compound  symmetry  system  method  result
CuV$_3$O$_8$  P-1  -  DFT-r2SCAN  45 component of the elastic stiffness tensor in Voigt notation 11.0 GPa; 46 component of the elastic stiffness tensor in Voigt notation -5.9 GPa; 56 component of the elastic stiffness tensor in Voigt notation -8.6 GPa
Cs$_2$Na$_2$NpTe$_4$  C2/m  neptunium-237 Mössbauer spectra  r2SCAN+rVV10  δ$_{IS}$ (Np, rel. to NpAl$_2$) 6 mm/s
ZrNbFe4  F-43m  double counting: fixed, bands: pbesol, kelvin: 600  PBEsol+DMFT at 600 K with a fixed double counting, paramagnetic  DMFT gap in the paramagnetic phase 0.0 eV; effective mass enhancement from dynamical mean-field theory 2.10; electronic specific heat coefficient γ per formula unit from dynamical mean-field theory 59.8 mJ/(mol K²); largest long-lived local moment of the paramagnet along a single axis from dynamical mean-field theory 0.90 μB; maximum instantaneous local moment along a single axis (DMFT) 2.04 μB
CaNiCoO(PO$_4$)$_2$  Pm  -  r2SCAN+U  b-axis hole effective mass 2.0 mₑ